Computed values

Lu2SF4 (space group R-3m, no. 166)
functional: r²SCAN+rVV10, harmonic, at constant volume
harmonic phonon specific heat Cph at 298 K using the r2SCAN functional: 150.5 J/(mol K)